Crystal	Symmetry	Method	Remark	Highest zone-center phonon frequency [cm⁻¹]
MgZnSe2	No. 122	PET-OMat-S (machine-learned potential)	without LO-TO splitting	284